First-principles data

tetragonal FeLiPt₂ [No. 123] by DFT-PBEsol (remark: not the ground state) => magnetic moment per formula unit 3.82 μB
Er2GaSe [Cmcm] by r2SCAN+rVV10 (remark: 4f moments left out) => magnetic moment per formula unit 0.00 μB
La3Mg2 [I4/mmm] by DFT-r2SCAN => magnetic moment per formula unit 0.00 μB
K2CuP [Cmcm] by r2SCAN+rVV10 => magnetic moment per formula unit 0.00 μB
MnTcO3 [C2/c] by r2SCAN+U => magnetic moment per formula unit 0.00 μB
PbSb2O6-type SrSb2O6 [P-31m] by DFT-PBE => magnetic moment per formula unit 0.00 μB
Co2TiGa [Fm-3m] by PBE+D3 => magnetic moment per formula unit 1.0 μB
monoclinic MnNi₂O₁₂Sr₇ [No. 5] by PBE+U (remark: another spin order may be lower) => magnetic moment per formula unit 4.99 μB
triclinic BiKO₇P₂ [No. 1] by DFT-r2SCAN => magnetic moment per formula unit 0.00 μB
BaMnSb2 [I4/mmm] by DFT (LDA) (remark: not the ground state) => magnetic moment per formula unit 3.94 μB
tetragonal zirconium germanate [No. 88] by DFT-HSE06 => magnetic moment per formula unit 0.00 μB
rhombohedral cadmium tin arsenide [No. 160] by r2SCAN+rVV10 => magnetic moment per formula unit 0.00 μB
hexagonal lutetium bismuthide [No. 187] by DFT-r2SCAN => magnetic moment per formula unit 0.00 μB
orthorhombic dicalcium cuprate [No. 71] by r2SCAN+U => magnetic moment per formula unit 0.00 μB
rhombohedral CsS₂Tb [No. 166] by PBEsol+D3 (remark: other calculations of this phase find no net moment) => magnetic moment per formula unit 6.0 μB
Pd2Th5O12 [Cmmm] by DFT-r2SCAN => magnetic moment per formula unit 0.00 μB
YBO3 [P21] by DFT-r2SCAN => magnetic moment per formula unit 0.00 μB
orthorhombic IrSn₂Ti₈ [No. 71] by DFT-r2SCAN => magnetic moment per formula unit 0.00 μB
rhombohedral Ca₃EuI₈ [No. 166] by r2SCAN+rVV10 => magnetic moment per formula unit 7.00 μB
cubic I₆MnRb₂ [No. 225] by HSEsol (remark: other calculations of this phase find no net moment) => magnetic moment per formula unit 3.01 μB
monoclinic GeSiTi [No. 15] by DFT-r2SCAN => magnetic moment per formula unit 0.00 μB
tetragonal BeN₂Sr₂ [No. 139] by DFT-HSE06 => magnetic moment per formula unit 0.00 μB
triclinic Bi₁₄O₂₄W [No. 1] by DFT-r2SCAN => magnetic moment per formula unit 0.00 μB
stannite Ag₂CdS₄Sn by DFT-r2SCAN => magnetic moment per formula unit 0.00 μB
cubic BC₇Ti₈ [No. 225] by DFT-r2SCAN => magnetic moment per formula unit 0.00 μB
K2FeO4 [Cmcm] by PBE0 (remark: another spin order may be lower) => magnetic moment per formula unit 2.00 μB
trigonal Au₂Gd₃In [No. 164] by DFT-r2SCAN => magnetic moment per formula unit 0.00 μB
tetragonal La₃Mn₄Sn₄Sr [No. 99] by DFT-r2SCAN => magnetic moment per formula unit 0.00 μB
La2AlVO6 [P21/c] by r2SCAN+U => magnetic moment per formula unit 0.00 μB
orthorhombic K₃RbTe₄ [No. 25] by r2SCAN+rVV10 => magnetic moment per formula unit 0.00 μB
FePt2Ni [P4/mmm] by DFT-r2SCAN => magnetic moment per formula unit 4.77 μB
orthorhombic CoCuMnPt [No. 47] by revPBE (remark: another spin order may be lower) => magnetic moment per formula unit 5.27 μB